DFT results

At the r2SCAN's bands fitted to HSE06's (with spin-orbit coupling) level, Ac2O2Te (I4/mmm) (temperature: 300, bands: hse06, carriers: holes, doping: 19) shows a band gap of the bands used, in HSE06 with spin-orbit coupling of 2.63 eV. At the PBEsol, with polar phonons by Feynman's polaron level, BiLiNa2O4 (P2/m) shows a mass of the electrons' large polaron of 0.516 mₑ.